Computed values

Calculations on a dilute Pr dopant in Zr2Hf3N4 in C2/m, no. 12 with r²SCAN yield a dilute heat of solution of Pr of 1.49 eV, an enthalpy of dissolution per Pr atom at saturation of 1.49 eV and a ΔV_rel(Pr) of 8.4 Å³.